{"compound": "InNi4Sb", "space_group": "#63", "method": "PBEsol+DMFT", "electronic heat capacity coefficient γ [mJ/(mol K²)]": 12.210}
{"compound": "Cd2N4VW", "space_group": "#187", "method": "PBEsol+DMFT", "electronic heat capacity coefficient γ [mJ/(mol K²)]": 16.280}
{"compound": "F3Pd", "space_group": "#167", "system": "+5.4% shear strain between [1-100] and [11-20]", "method": "PBEsol+DMFT", "electronic heat capacity coefficient γ [mJ/(mol K²)]": 12.832}
{"compound": "Cr6IrRh", "space_group": "#200", "method": "PBEsol+DMFT", "electronic heat capacity coefficient γ [mJ/(mol K²)]": 47.856}
{"compound": "Fe2Gd", "space_group": "#227", "method": "PBEsol+DMFT", "remark": "not the ground state", "electronic heat capacity coefficient γ [mJ/(mol K²)]": 45.12}
{"compound": "AgCuPd4", "space_group": "#12", "method": "PBEsol+DMFT", "electronic heat capacity coefficient γ [mJ/(mol K²)]": 13.428}
{"compound": "NbPdSi", "space_group": "#62", "system": "+2% uniaxial strain along [100], other dimensions held", "method": "PBEsol+DMFT", "electronic heat capacity coefficient γ [mJ/(mol K²)]": 4.668}
{"compound": "Pt5Pd", "space_group": "P4/mmm", "method": "PBEsol+DMFT", "electronic heat capacity coefficient γ [mJ/(mol K²)]": 25.890}